rock-salt stannous telluride, valence-band holes by r2SCAN with spin–orbit coupling (remark: The undoped crystal's own electrons and holes change the coefficient by 10 μV/K or more up to 10¹⁸ per cm³ at 300 K, up to 10¹⁹ at 600 K and up to 10²⁰ at 900 K, and the second set's often at heavier doping and lower temperature too. Those values hang on the gap, and on giving electrons and holes the same relaxation time. r2SCAN usually makes a gap too narrow. HSE06 gives these bands a gap of 0.06 eV) → S at carrier concentration 1e+18 cm⁻³ and T = 600 K 92 μV/K, S at carrier concentration 1e+19 cm⁻³ and T = 600 K 174 μV/K, S at carrier concentration 1e+20 cm⁻³ and T = 600 K 155 μV/K, S at carrier concentration 1e+21 cm⁻³ and T = 600 K 64 μV/K